When a neutral V vacancy in Mg2VO3 (Immm) (V-rich) is calculated with r2SCAN+U, the total moment difference (final − initial) is 1 Bohr magnetons.